{"compound": "GeTa2O6", "space_group": "Cc", "system": "at 600 K", "method": "r2SCAN", "third-order anharmonic force in classically sampled thermal configurations as a percent of the harmonic force": 20, "percentage contribution of four-phonon processes to the scattering of heat-carrying phonons": 8, "percentage contribution of tunneling to thermal conductivity": 24}
{"compound": "Cu(O2)F", "space_group": "C2221", "system": "at 300 K", "method": "r2SCAN+rVV10", "third-order anharmonic force in classically sampled thermal configurations as a percent of the harmonic force": 16, "percentage contribution of four-phonon processes to the scattering of heat-carrying phonons": 10, "percentage contribution of tunneling to thermal conductivity": 3}
{"compound": "VTa2Ba3O9", "space_group": "P-3m1", "system": "at 300 K", "method": "r2SCAN+U", "third-order anharmonic force in classically sampled thermal configurations as a percent of the harmonic force": 14, "percentage contribution of four-phonon processes to the scattering of heat-carrying phonons": 5, "percentage contribution of tunneling to thermal conductivity": 5}
{"compound": "Ca3Te2S", "space_group": "P-3m1", "system": "at 300 K", "method": "r2SCAN+rVV10", "third-order anharmonic force in classically sampled thermal configurations as a percent of the harmonic force": 19, "percentage contribution of four-phonon processes to the scattering of heat-carrying phonons": 8, "percentage contribution of tunneling to thermal conductivity": 2}
{"compound": "GaCoMnTa", "space_group": "F-43m", "system": "at 300 K", "method": "r2SCAN", "third-order anharmonic force in classically sampled thermal configurations as a percent of the harmonic force": 10, "percentage contribution of four-phonon processes to the scattering of heat-carrying phonons": 4, "percentage contribution of tunneling to thermal conductivity": 0.00}
{"compound": "VHfBr6", "space_group": "P-31m", "system": "at 300 K", "method": "r2SCAN+U+rVV10", "third-order anharmonic force in classically sampled thermal configurations as a percent of the harmonic force": 20, "percentage contribution of four-phonon processes to the scattering of heat-carrying phonons": 23, "percentage contribution of tunneling to thermal conductivity": 2}
{"compound": "IrPdCaO6", "space_group": "P-31c", "system": "at 600 K", "method": "r2SCAN", "third-order anharmonic force in classically sampled thermal configurations as a percent of the harmonic force": 20, "percentage contribution of four-phonon processes to the scattering of heat-carrying phonons": 8, "percentage contribution of tunneling to thermal conductivity": 6}
{"compound": "Tm2ZnS4", "space_group": "Pnma", "system": "at 600 K", "method": "r2SCAN", "third-order anharmonic force in classically sampled thermal configurations as a percent of the harmonic force": 28, "percentage contribution of four-phonon processes to the scattering of heat-carrying phonons": 13, "percentage contribution of tunneling to thermal conductivity": 10}
{"compound": "Al2CS", "space_group": "P-4m2", "system": "at 300 K", "method": "r2SCAN", "third-order anharmonic force in classically sampled thermal configurations as a percent of the harmonic force": 15, "percentage contribution of four-phonon processes to the scattering of heat-carrying phonons": 5, "percentage contribution of tunneling to thermal conductivity": 0.00}
{"compound": "Zr3O3N2", "space_group": "Cmcm", "system": "at 600 K", "method": "r2SCAN", "third-order anharmonic force in classically sampled thermal configurations as a percent of the harmonic force": 18, "percentage contribution of four-phonon processes to the scattering of heat-carrying phonons": 9, "percentage contribution of tunneling to thermal conductivity": 10}
{"compound": "V3NiO8", "space_group": "P1", "system": "at 300 K", "method": "r2SCAN+U", "third-order anharmonic force in classically sampled thermal configurations as a percent of the harmonic force": 15, "percentage contribution of four-phonon processes to the scattering of heat-carrying phonons": 7, "percentage contribution of tunneling to thermal conductivity": 12}
{"compound": "MoBr3", "space_group": "P6_3/mcm", "system": "at 300 K", "method": "r2SCAN+U+rVV10", "third-order anharmonic force in classically sampled thermal configurations as a percent of the harmonic force": 21, "percentage contribution of four-phonon processes to the scattering of heat-carrying phonons": 27, "percentage contribution of tunneling to thermal conductivity": 1}
{"compound": "Gd3SbO7", "space_group": "Cmcm", "system": "at 300 K", "method": "r2SCAN", "third-order anharmonic force in classically sampled thermal configurations as a percent of the harmonic force": 14, "percentage contribution of four-phonon processes to the scattering of heat-carrying phonons": 23, "percentage contribution of tunneling to thermal conductivity": 26}
{"compound": "AlOF", "space_group": "Pnma", "system": "at 600 K", "method": "r2SCAN", "third-order anharmonic force in classically sampled thermal configurations as a percent of the harmonic force": 19, "percentage contribution of four-phonon processes to the scattering of heat-carrying phonons": 18, "percentage contribution of tunneling to thermal conductivity": 35}
{"compound": "Sr3As2", "space_group": "Pnma", "system": "at 600 K", "method": "r2SCAN+rVV10", "third-order anharmonic force in classically sampled thermal configurations as a percent of the harmonic force": 24, "percentage contribution of four-phonon processes to the scattering of heat-carrying phonons": 13, "percentage contribution of tunneling to thermal conductivity": 30}
{"compound": "Sc2SrO4", "space_group": "Fd-3m", "system": "at 600 K", "method": "r2SCAN", "third-order anharmonic force in classically sampled thermal configurations as a percent of the harmonic force": 21, "percentage contribution of four-phonon processes to the scattering of heat-carrying phonons": 7, "percentage contribution of tunneling to thermal conductivity": 21}
{"compound": "Ru3Ta", "space_group": "P-6m2", "system": "at 600 K", "method": "r2SCAN", "third-order anharmonic force in classically sampled thermal configurations as a percent of the harmonic force": 21, "percentage contribution of four-phonon processes to the scattering of heat-carrying phonons": 13, "percentage contribution of tunneling to thermal conductivity": 2}
{"compound": "RuFeTiGe", "space_group": "F-43m", "system": "at 600 K", "method": "r2SCAN", "third-order anharmonic force in classically sampled thermal configurations as a percent of the harmonic force": 15, "percentage contribution of four-phonon processes to the scattering of heat-carrying phonons": 14, "percentage contribution of tunneling to thermal conductivity": 1}
{"compound": "CrSnO4B", "space_group": "Pnma", "system": "at 600 K", "method": "r2SCAN+U", "third-order anharmonic force in classically sampled thermal configurations as a percent of the harmonic force": 19, "percentage contribution of four-phonon processes to the scattering of heat-carrying phonons": 8, "percentage contribution of tunneling to thermal conductivity": 10}
{"compound": "Cd4MgTe5", "space_group": "R3m", "system": "at 300 K", "method": "r2SCAN+rVV10", "third-order anharmonic force in classically sampled thermal configurations as a percent of the harmonic force": 24, "percentage contribution of four-phonon processes to the scattering of heat-carrying phonons": 29, "percentage contribution of tunneling to thermal conductivity": 2}
{"compound": "VY3O6", "space_group": "R-3", "system": "at 300 K", "method": "r2SCAN+U", "third-order anharmonic force in classically sampled thermal configurations as a percent of the harmonic force": 14, "percentage contribution of four-phonon processes to the scattering of heat-carrying phonons": 3, "percentage contribution of tunneling to thermal conductivity": 14}
{"compound": "Sr2CaWO6", "space_group": "P21/c", "system": "at 600 K", "method": "r2SCAN", "third-order anharmonic force in classically sampled thermal configurations as a percent of the harmonic force": 23, "percentage contribution of four-phonon processes to the scattering of heat-carrying phonons": 19, "percentage contribution of tunneling to thermal conductivity": 37}
{"compound": "Mo2LaRbO8", "space_group": "P4/nnc", "system": "at 300 K", "method": "r2SCAN", "third-order anharmonic force in classically sampled thermal configurations as a percent of the harmonic force": 14, "percentage contribution of four-phonon processes to the scattering of heat-carrying phonons": 10, "percentage contribution of tunneling to thermal conductivity": 18}
{"compound": "Cu3Sm3Sb4", "space_group": "I-43d", "system": "at 600 K", "method": "r2SCAN", "third-order anharmonic force in classically sampled thermal configurations as a percent of the harmonic force": 24, "percentage contribution of four-phonon processes to the scattering of heat-carrying phonons": 8, "percentage contribution of tunneling to thermal conductivity": 18}